Calculated properties

r2SCAN+rVV10 predicts that a Cd atom occupying a Pd lattice site in Y-Pd-Ag compound Y4Pd2Ag (R-3m) (1 in 8) (remark: doubtful: it includes the strain energy of another functional's geometry) has a substitutional energy of 1.14 eV.
PBEsol predicts that Sb substituting for Pb (5-fold site) in Cs3NaPb4 (P21/m) (1 in 16) (remark: doubtful) has a substitutional energy of -0.16 eV.
PET-OMAD-S (machine-learned potential) predicts that an In atom occupying a Mg lattice site in half-Heusler NiMgSb (1 in 8) has a substitutional energy of 0.51 eV.
r2SCAN predicts that a Cu atom occupying a Sn lattice site in pyrochlore Sn2La2O7 (1 in 8) has a substitutional energy of 6.09 eV.
r2SCAN+D3(BJ)-ATM predicts that Ta substituting for V in NaVO2F2 (P21) (1 in 4) has a substitutional energy of -1.86 eV.
GAM gives a Fe atom occupying a Ru lattice site in ruthenium iodide (RuI3) (P63/mcm) (1 in 6) (remark: doubtful: it includes the strain energy of another functional's geometry) a substitutional energy of -0.35 eV.
r2SCAN-L predicts that a Zr atom occupying a Hf lattice site in Hf-Cu-Sn compound HfCuSn (P63mc) (1 in 12) (remark: doubtful: it includes the strain energy of another functional's geometry) has a substitutional energy of -0.40 eV.
r2SCAN+D3(BJ) gives a Bi atom occupying a Zr lattice site (next to 3 C and 3 N) in Zr2Hf5C3N4 (Cm) (1 in 6) (remark: doubtful: it includes the strain energy of another functional's geometry) a substitutional energy of 7.25 eV.